Simulation summary

We ran r2SCAN on CmAsO4 (space group I4_1/a, #88) and found that its volume is 12.6 Å³/atom.
We ran r2SCAN on PdPt2Sr2 (space group Immm, #71) and found that its plasma frequency is 3.15 eV, its rms Fermi velocity is 4.64 ×10⁵ m/s, its resistivity times mean free path is 25.8 ×10⁻¹⁶ Ω m², its lowest plasma frequency is 2.45 eV, its highest plasma frequency is 3.59 eV and its resistivity times mean free path along best axis is 17.9 ×10⁻¹⁶ Ω m².
When TiSeTe (space group P3m1) (on the lattice of MnSeTe) is calculated with rVV10, the lowest optical phonon at the zone centre (negative if imaginary) is 113.0 cm⁻¹.
When tantalum phosphide (TaP) (space group Cmcm, #63) is calculated with PBEsol, the density of states within about 0.2 eV of the Fermi level is 0.465 states/eV per atom and the mean Fermi velocity is 4.592 10⁵ m/s.
We ran r2SCAN with HSE06 band edges on Zr on La's site in LaBiCu2O2Se2 (space group P4mm) (in the growth that favours it most) (remark: further charges may be stable) and found that its formation energy with Fermi level in mid gap is 1.98 eV.
We ran HSE06 on MAX-phase CGaMo2 (+2% biaxial strain in the (0001) plane) (remark: without LO-TO splitting) and found that its top optical phonon is 609 cm-1.
When MnO6Sn2Zn (space group R3, #146) is calculated with r2SCAN+U, the rms displacement along one axis at 298 K (Zn) is 0.085 Å, the rms displacement along one axis at 298 K (Mn) is 0.079 Å, the rms displacement along one axis at 298 K (Sn) is 0.064 Å and the rms displacement along one axis at 298 K (O) is 0.078 Å.
When Cl6CrTlV (space group P-31c, #163) is calculated with r2SCAN+U+rVV10 shifted to the HSE06 gap, the calculated onset above band gap is 0.06 eV, the onset of direct absorption at 10 per μm is 1.97 eV, the direct absorption at 589 nm is 14 per μm and the efficiency of an ideal solar cell 0.5 μm thick by direct absorption is 13.9 %.
When AlCo2Nb2Sb (space group I-42d, #122) is calculated with r2SCAN, the rms displacement at 298 K (Sb, c) is 0.060 Å and the rms displacement at 298 K (Sb, perpendicular to c) is 0.058 Å.
When cesium sulfamate (CsNH2SO3) (space group P2_1/c, #14) is calculated with r2SCAN shifted to the HSE06 gap, the onset of direct absorption at 1 per μm is 8.09 eV, the calculated onset above band gap is 1.06 eV, the onset of direct absorption at 10 per μm is 8.68 eV, the direct absorption at 589 nm is 0.00 per μm and the efficiency of an ideal solar cell 0.5 μm thick by direct absorption is 0.0 %.
We ran r2SCAN on Zr4PtAu (space group P4/mcc) and found that its absorption of a small sphere in water (400 to 700 nm) is 18 μm²/μm³ and its absorption of a small sphere in water (700 to 1350 nm) is 4.2 μm²/μm³.
We ran r2SCAN+rVV10 on AgBr6RbRe (space group P-31c, #163) and found that its mean Bader basin volume (Rb) is 29.4 Å³, its mean Bader basin volume (Ag) is 20.5 Å³, its mean Bader basin volume (Re) is 15.0 Å³ and its mean Bader basin volume (Br) is 38.1 Å³.
We ran r2SCAN on GeO4Si (space group P3_121, #152) and found that its mean on site force constant (Ge) is 638 N/m, its mean on site force constant (Si) is 748 N/m and its mean on site force constant (O) is 366 N/m.
We ran r2SCAN on AuC2SbY4 (space group P-6m2, #187) and found that its states at the Fermi level per eV per atom of its element (Y 4d) is 0.63, its states at the Fermi level per eV per atom of its element (Au 5d) is 0.036, its states at the Fermi level per eV per atom of its element (C 2p) is 0.072, its states at the Fermi level per eV per atom of its element (Sb 5s) is 0.009 and its states at the Fermi level per eV per atom of its element (Sb 5p) is 0.43.
When AlCa3N3 (space group P2_1/c, #14) is calculated with r2SCAN, the elastic constant (C46) is 10.3 GPa.
We ran r2SCAN on InO2Sc3 (space group Pmmn, #59) and found that its states at the Fermi level is 0.32 per eV per atom.
When tetragonal CaGeN2(001) on cubic SrTiO3(100) is calculated with r2SCAN+rVV10 with HSE06 band edges, the valence offset (film less substrate) is 1.83 eV and the conduction offset (film less substrate) is 2.50 eV.
When ZrFeGe3 (space group Pbcm) is calculated with r2SCAN, the energy of formation is -0.33 eV/atom.
When ZrTi2Zn9 (space group R-3m) is calculated with r2SCAN, the electrons per atom (filled shells, Zr 4d) is 3.7, the band centre from the Fermi level (filled shells, Zr 4d) is -1.87 eV, the electrons per atom (filled shells, Ti 3d) is 3.2, the band centre from the Fermi level (filled shells, Ti 3d) is -1.27 eV, the electrons per atom (filled shells, Zn 3d) is 10 and the band centre from the Fermi level (filled shells, Zn 3d) is -7.71 eV.
We ran r2SCAN on the 121Sb Mössbauer spectrum of Sr2Pd3AuSb4 (space group P-4m2) and found that its mean isomer shift against InSb is 0.08 mm/s.
When Bi2RuSc3Zr3 (space group P-62m, #189) is calculated with r2SCAN, the sizes of spin moments (with spin-orbit coupling, Sc) is 0.15 μB and the net spin moment (with spin-orbit coupling) is 1.49 μB per formula unit.
We ran r2SCAN+U on manganese pyroantimonate (Mn2Sb2O7) (space group C2/m, #12) and found that its density is 4.84 g/cm³ and its energy above competing phases is 133 meV/atom.
When Br6CsI2Tl (space group P-1, #2) is calculated with r2SCAN+rVV10, the band centre from the valence band top (filled shells, I 5p) is -1.80 eV, the electrons per atom (filled shells, Br 4p) is 5.3 and the band centre from the valence band top (filled shells, Br 4p) is -1.94 eV.
We ran HSE06 on Co3Al2Se6 (space group R3) and found that its density is 4.392 g/cm³, its mean distance to the nearest neighbour is 2.400 Å, its lattice constant a is 6.906 Å, its lattice constant c is 19.35 Å and its mean distance from the Co site to its 4 nearest neighbours is 2.457 Å.